DFT results

- Zr3NbN2 (zirconium niobium nitride) [#63]: r²SCAN unit cell volume (24 atoms) 370.6 Å³
- RbLuCdTe3 (rubidium lutetium cadmium telluride) [#63]: r²SCAN+rVV10 unit cell volume 823.7 Å³, number of formula units Z 4